DFT results

| Crystal | Symmetry | Method | Conventional cell volume (Z = 2) [Å³] |
|---|---|---|---|
| NiCu5 | Cmmm | MEAM (force field) | 139.7 |